Computed values

According to hybrid DFT (HSE06), a defect pair of a Si atom occupying an As lattice site and a Se atom occupying an As lattice site (Si_As–Se_As) in zinc-blende GaAs (remark: shallow levels aren't counted) has an only thermodynamically stable charge state of 0 e.
At the hybrid DFT (HSE06) level, a defect pair of H in an interstitial position and an As atom occupying a Te lattice site (H_i–As_Te) in zinc-blende CdTe (remark: shallow levels aren't counted) shows an only thermodynamically stable charge state of 0 e.